Task: estimate the r2SCAN meta-GGA result for TiRuPtAl [P4mm].
Answer: lowest ω_opt(Γ) (< 0 if imaginary) 126.0 1/cm, orientation-averaged linear thermal expansion coefficient αL(300 K) 8.426 ppm/°C, CTE perpendicular to c at room temperature 7.319 ppm/°C, linear expansion coefficient α∥c at room temperature 10.64 ppm/°C, macroscopic Grüneisen parameter at room temperature 2.067 and constant-pressure heat capacity at room temperature 94.12 J/(mol K)

Q: What does r2SCAN meta-GGA give for AgAlTe2 (silver aluminum ditelluride) [P-4m2]?
A: The lowest ω_opt(Γ) (< 0 if imaginary) is 42.79 1/cm, the orientation-averaged linear thermal expansion coefficient αL(300 K) is 7.012 ppm/°C, the macroscopic Grüneisen parameter at room temperature is 0.787, the constant-pressure heat capacity at room temperature is 95.12 J/(mol K) and the third-law entropy at 298.15 K is 167.20 J/(mol K).

Task: estimate the r2SCAN meta-GGA result for O8 Si1 Sn3 [C2/m].
Answer: lowest ω_opt(Γ) (< 0 if imaginary) 124.5 1/cm, orientation-averaged linear thermal expansion coefficient αL(300 K) 4.177 ppm/°C, macroscopic Grüneisen parameter at room temperature 1.026, constant-pressure heat capacity at room temperature 211.0 J/(mol K) and third-law entropy at 298.15 K 181.7 J/(mol K)

Task: estimate the DFT (PBEsol) result for AuSbO4 [C2/c].
Answer: lowest ω_opt(Γ) (< 0 if imaginary) 88.29 1/cm, mean electronic dielectric constant ε∞ 4.743, macroscopic Grüneisen parameter at room temperature 0.332, constant-pressure heat capacity at room temperature 112.32 J/(mol K), third-law entropy at 298.15 K 124.74 J/(mol K) and directionally averaged long-wavelength refractive index 2.178

Task: estimate the r2SCAN meta-GGA result for Au3 Ta1 Te4 [P-43m].
Answer: lowest ω_opt(Γ) (< 0 if imaginary) 34.39 1/cm, macroscopic Grüneisen parameter at room temperature 0.808, constant-pressure heat capacity at room temperature 196.00 J/(mol K) and third-law entropy at 298.15 K 377.84 J/(mol K)

As measured, CaCl2 (Pnnm) has a linear thermal expansion coefficient of 22.3 10⁻⁶/K (300 to 463 K), a heat capacity of 72.63 J/(mol K) (298 K) and a standard entropy of 104.6 J/(mol K).
Task: estimate the PET-OMAD-S (machine-learned potential) result for CaCl2 (calcium dichloride) [Pbcn].
Answer: lowest ω_opt(Γ) (< 0 if imaginary) 44.01 1/cm, orientation-averaged linear thermal expansion coefficient αL(300 K) 8.899 ppm/°C, macroscopic Grüneisen parameter at room temperature 0.542, constant-pressure heat capacity at room temperature 71.28 J/(mol K) and third-law entropy at 298.15 K 111.54 J/(mol K)

Q: What does r2SCAN meta-GGA give for Ti6PdSn [Pm-3]?
A: The lowest ω_opt(Γ) (< 0 if imaginary) is 122.1 1/cm, the orientation-averaged linear thermal expansion coefficient αL(300 K) is 9.803 ppm/°C, the macroscopic Grüneisen parameter at room temperature is 1.646, the constant-pressure heat capacity at room temperature is 194.72 J/(mol K) and the third-law entropy at 298.15 K is 248.80 J/(mol K).

Q: What does r2SCAN meta-GGA give for Ge1 O8 Si1 Sn2 [C2/m]?
A: The lowest ω_opt(Γ) (< 0 if imaginary) is 128.5 1/cm, the orientation-averaged linear thermal expansion coefficient αL(300 K) is 4.175 ppm/°C, the macroscopic Grüneisen parameter at room temperature is 1.086, the constant-pressure heat capacity at room temperature is 207.4 J/(mol K) and the third-law entropy at 298.15 K is 171.2 J/(mol K).

Task: estimate the DFT (PBEsol) result for RhNiP [F-43m].
Answer: lowest ω_opt(Γ) (< 0 if imaginary) 244.4 1/cm, orientation-averaged linear thermal expansion coefficient αL(300 K) 8.288 ppm/°C, macroscopic Grüneisen parameter at room temperature 1.958, constant-pressure heat capacity at room temperature 68.31 J/(mol K) and third-law entropy at 298.15 K 77.88 J/(mol K)

Task: estimate the DFT (PBEsol) result for As1 In4 N2 P1 [P-42m].
Answer: lowest ω_opt(Γ) (< 0 if imaginary) 66.90 1/cm, orientation-averaged linear thermal expansion coefficient αL(300 K) 4.407 ppm/°C, macroscopic Grüneisen parameter at room temperature 0.647, constant-pressure heat capacity at room temperature 176.24 J/(mol K) and third-law entropy at 298.15 K 245.20 J/(mol K)

Q: What does PET-OMAD-S (machine-learned potential) give for Al1 In1 N2 [Pmc21]?
A: The lowest ω_opt(Γ) (< 0 if imaginary) is 87.67 1/cm, the orientation-averaged linear thermal expansion coefficient αL(300 K) is 3.577 ppm/°C, the macroscopic Grüneisen parameter at room temperature is 0.752, the constant-pressure heat capacity at room temperature is 70.72 J/(mol K) and the third-law entropy at 298.15 K is 66.72 J/(mol K).

Q: What does DFT (PBEsol) give for Al4 As1 P2 Sb1 [P-42m]?
A: The lowest ω_opt(Γ) (< 0 if imaginary) is 81.73 1/cm, the orientation-averaged linear thermal expansion coefficient αL(300 K) is 3.129 ppm/°C, the macroscopic Grüneisen parameter at room temperature is 0.438, the constant-pressure heat capacity at room temperature is 173.60 J/(mol K) and the third-law entropy at 298.15 K is 209.84 J/(mol K).

Q: What does DFT (PBEsol) give for Al1 Mg1 Pd2 [Fm-3m]?
A: The lowest ω_opt(Γ) (< 0 if imaginary) is 126.2 1/cm, the orientation-averaged linear thermal expansion coefficient αL(300 K) is 13.30 ppm/°C, the macroscopic Grüneisen parameter at room temperature is 2.099, the constant-pressure heat capacity at room temperature is 95.48 J/(mol K) and the third-law entropy at 298.15 K is 127.96 J/(mol K).

Q: What does PET-OMAD-S (machine-learned potential) give for Sb1 Sc2 Se1 [P4/mmm]?
A: The lowest ω_opt(Γ) (< 0 if imaginary) is 74.12 1/cm, the orientation-averaged linear thermal expansion coefficient αL(300 K) is 13.53 ppm/°C, the CTE perpendicular to c at room temperature is 13.52 ppm/°C, the linear expansion coefficient α∥c at room temperature is 13.54 ppm/°C, the macroscopic Grüneisen parameter at room temperature is 1.804 and the constant-pressure heat capacity at room temperature is 96.56 J/(mol K).

Task: estimate the DFT (PBEsol) result for As2 In4 P1 Sb1 [P-4m2].
Answer: lowest ω_opt(Γ) (< 0 if imaginary) 34.99 1/cm, orientation-averaged linear thermal expansion coefficient αL(300 K) 5.135 ppm/°C, macroscopic Grüneisen parameter at room temperature 0.614, constant-pressure heat capacity at room temperature 189.76 J/(mol K) and third-law entropy at 298.15 K 311.36 J/(mol K)

Q: What does PET-OMAD-S (machine-learned potential) give for K2 O6 Ru1 Sc1 [Fm-3m]?
A: The lowest ω_opt(Γ) (< 0 if imaginary) is 148.3 1/cm, the orientation-averaged linear thermal expansion coefficient αL(300 K) is 7.336 ppm/°C, the macroscopic Grüneisen parameter at room temperature is 1.138, the constant-pressure heat capacity at room temperature is 201.7 J/(mol K) and the third-law entropy at 298.15 K is 205.4 J/(mol K).

Task: estimate the DFT (PBEsol) result for Ag2 Mg1 S4 Si1 [I-4].
Answer: lowest ω_opt(Γ) (< 0 if imaginary) 31.00 1/cm, orientation-averaged linear thermal expansion coefficient αL(300 K) 4.165 ppm/°C, macroscopic Grüneisen parameter at room temperature 0.485, constant-pressure heat capacity at room temperature 176.32 J/(mol K) and third-law entropy at 298.15 K 254.40 J/(mol K)

Task: estimate the DFT (PBEsol) result for NbW3 [Fm-3m].
Answer: lowest ω_opt(Γ) (< 0 if imaginary) 172.3 1/cm, orientation-averaged linear thermal expansion coefficient αL(300 K) 4.500 ppm/°C, macroscopic Grüneisen parameter at room temperature 1.594, constant-pressure heat capacity at room temperature 95.48 J/(mol K) and third-law entropy at 298.15 K 125.24 J/(mol K)

Q: What does PET-OMAD-S (machine-learned potential) give for Cu1 Hf3 N4 [Pm-3m]?
A: The lowest ω_opt(Γ) (< 0 if imaginary) is 82.47 1/cm, the orientation-averaged linear thermal expansion coefficient αL(300 K) is 12.72 ppm/°C, the macroscopic Grüneisen parameter at room temperature is 2.918, the constant-pressure heat capacity at room temperature is 164.32 J/(mol K) and the third-law entropy at 298.15 K is 185.76 J/(mol K).

Task: estimate the PET-OMAD-S (machine-learned potential) result for half-Heusler ZrPdSn.
Answer: lowest ω_opt(Γ) (< 0 if imaginary) 172.5 1/cm, orientation-averaged linear thermal expansion coefficient αL(300 K) 9.150 ppm/°C, macroscopic Grüneisen parameter at room temperature 1.785, constant-pressure heat capacity at room temperature 72.51 J/(mol K) and third-law entropy at 298.15 K 105.93 J/(mol K)

Q: What does r2SCAN meta-GGA give for Ir1 Ta3 [Pm-3n]?
A: The lowest ω_opt(Γ) (< 0 if imaginary) is 95.78 1/cm, the orientation-averaged linear thermal expansion coefficient αL(300 K) is 5.136 ppm/°C, the macroscopic Grüneisen parameter at room temperature is 1.697, the constant-pressure heat capacity at room temperature is 97.72 J/(mol K) and the third-law entropy at 298.15 K is 145.76 J/(mol K).

Task: estimate the r2SCAN meta-GGA result for Cu1 Pt1 [Pmmn].
Answer: lowest ω_opt(Γ) (< 0 if imaginary) 78.14 1/cm, orientation-averaged linear thermal expansion coefficient αL(300 K) 11.04 ppm/°C, macroscopic Grüneisen parameter at room temperature 2.357, constant-pressure heat capacity at room temperature 50.00 J/(mol K) and third-law entropy at 298.15 K 74.88 J/(mol K)

Task: estimate the r2SCAN meta-GGA result for SrS2 (strontium disulfide) [I4/mcm].
Answer: lowest ω_opt(Γ) (< 0 if imaginary) 87.38 1/cm, orientation-averaged linear thermal expansion coefficient αL(300 K) 14.09 ppm/°C, CTE perpendicular to c at room temperature 11.20 ppm/°C, linear expansion coefficient α∥c at room temperature 19.86 ppm/°C, macroscopic Grüneisen parameter at room temperature 1.405 and constant-pressure heat capacity at room temperature 70.02 J/(mol K)

Task: estimate the r2SCAN meta-GGA result for Al2 Ga1 N2 Sb1 [P21].
Answer: lowest ω_opt(Γ) (< 0 if imaginary) 108.5 1/cm, orientation-averaged linear thermal expansion coefficient αL(300 K) 4.516 ppm/°C, macroscopic Grüneisen parameter at room temperature 0.801, constant-pressure heat capacity at room temperature 117.00 J/(mol K) and third-law entropy at 298.15 K 120.66 J/(mol K)